Calculated properties

Q: What does r2SCAN shifted to the HSE06 gap give for TiLaO₃Br [C2/m]?
A: The direct absorption edge (α = 1 μm⁻¹) is 4.57 eV, the calculated absorption edge offset above Eg is 0.00 eV, the direct absorption edge (α = 10 μm⁻¹) is 4.88 eV, the coefficient of direct absorption for 589 nm light is 0.00 per μm and the η_max of an ideal 0.5 μm thick solar cell (direct transitions only) is 0.0 %.

Q: What does r2SCAN give for Al₂Co₃Hf [P-3m1]?
A: The occupation n_5d per Hf atom is 3.3, the DOS-weighted average of E − EF over occupied Hf 5d states is -3.01 eV, the occupation n_3d per Co atom is 7.9, the DOS-weighted average of E − EF over occupied Co 3d states is -2.13 eV, the occupation n_3p per Al atom is 2.4 and the DOS-weighted average of E − EF over occupied Al 3p states is -3.77 eV.

Task: estimate the r2SCAN result for Co₆TiGe₅ [Cmmm].
Answer: mean atomic volume 12 Å³/atom

Task: estimate the r2SCAN result for CuPt₂Si₄ [R-3m].
Answer: small-sphere absorption in water over the 400–700 nm range 18 μm²/μm³ and small-sphere absorption in water over the 700–1350 nm range 6.4 μm²/μm³

Task: estimate the r2SCAN+rVV10 result for Sn₅AsSe₄ [I4/m].
Answer: modulus of elasticity in shear 26.5 GPa, Young's modulus 68.9 GPa, Poisson's ratio ν 0.30, volumetric mass density 6.29 g/cm³, bulk modulus 57.2 GPa and elastic anisotropy (universal index) 2.6

Q: What does r2SCAN give for In₄AsP₃ [Amm2]?
A: The dimensionless Fröhlich hole–LO-phonon coupling strength is 0.27 and the Frohlich parameter (electron) is 0.10.

Task: estimate the r2SCAN result for ScK₂IO₆ [R-3m].
Answer: effective mass of conduction electrons within the a–b plane 6.3 m₀ and electron effective mass along [001] 1.0 m₀

Q: What does r2SCAN+rVV10 give for PdSe₂S₄Cl₂ [P-1]?
A: The m*_DOS (electrons) is 5.8 m₀, the NC (300 K) is 3.5e+20 cm^-3, the splitting between the lowest and second-lowest conduction bands is 0.56 eV, the hole effective mass is 3.5 m₀, the mdh* is 3.8 m₀ and the 300 K effective density of valence-band states NV is 1.9e+20 cm^-3.